First-principles data

Compound	Space group	Case	Method	Result
C7H8O4	P21/c	-	r²SCAN+rVV10 shifted to the HSE06 gap	refractive index at long wavelengths 1.62; electronic permittivity 2.62; refractive index at 589 nm 1.63; birefringence at long wavelengths 0.126; birefringence at 589 nm 0.133; Abbe number 59
MgZnSnO$_4$	Cm	F-on-O substitution (site 5 of 6), 1 in 16	mBJ	computed gap between filled and empty levels 0.000 eV